{"formula": "PdPtCu6", "sg": "No. 225", "xc": "DFT-r2SCAN", "cell volume V (32 atoms) [Å³]": 398.1}
{"formula": "WNi3Ga2", "sg": "P4/mmm", "xc": "MS0", "cell volume V (Z = 1) [Å³]": 72.48}
{"formula": "Ba16LaCu7NpTe7O48", "sg": "Cmmm", "xc": "DFT-r2SCAN", "volume of the unit cell [Å³]": 2275, "number of atoms in the cell": 160}
{"formula": "CeY3Rh4P4", "sg": "C2", "xc": "DFT-r2SCAN", "unit cell volume (24 atoms) [Å³]": 447.4}
{"formula": "Be2B2O5", "sg": "Cc", "xc": "DFT-r2SCAN", "unit cell volume (Z = 4) [Å³]": 250.6}
{"formula": "La2NiSiO6", "sg": "R-3", "xc": "DFT-r2SCAN", "cell volume (hexagonal axes, 30 atoms) [Å³]": 332.4, "volume per atom [Å³]": 11.08}
{"formula": "In2GaAsSb2", "sg": "No. 44", "xc": "DFT-PBE", "unit cell volume [Å³]": 382.9, "number of atoms in the cell": 12}
{"formula": "MgCr2S4", "sg": "Fd-3m", "xc": "LAK", "unit cell volume [Å³]": 1084, "number of formula units Z": 8}
{"formula": "TaWN2", "sg": "P-3m1", "xc": "PET-MAD-S 1.6 (machine-learned potential)", "conventional cell volume (Z = 3) [Å³]": 124.6}
{"formula": "Nb5Co", "sg": "No. 123", "xc": "DFT-r2SCAN", "unit cell volume [Å³]": 100.1, "number of atoms in the cell": 6}
{"formula": "BiTe", "sg": "No. 166", "xc": "GFN1-xTB (tight binding)", "remark": "doubtful: it relaxed to a cell whose proportions differ from the given one's by over 8%", "unit cell volume (hexagonal axes, 6 atoms) [Å³]": 171.6}
{"formula": "YCo3B2", "sg": "No. 191", "xc": "DFT (LDA)", "unit cell volume (Z = 1) [Å³]": 61.64}
{"formula": "KAg2SbSe4", "sg": "I-42m", "xc": "r2SCAN-L", "unit cell volume [Å³]": 463.5, "number of atoms in the cell": 16}
{"formula": "KTlO2", "sg": "No. 166", "xc": "r2SCAN+rVV10", "volume of the conventional unit cell (hexagonal axes) [Å³]": 185.6, "number of atoms in the cell": 12, "volume per atom [Å³]": 15.47}
{"formula": "Li2CeN2", "sg": "No. 164", "xc": "DFT-r2SCAN", "unit cell volume (5 atoms) [Å³]": 60.20}
{"formula": "PtRhNiAl3", "sg": "I4/mmm", "xc": "DFT-PBEsol", "cell volume (24 atoms) [Å³]": 313.2}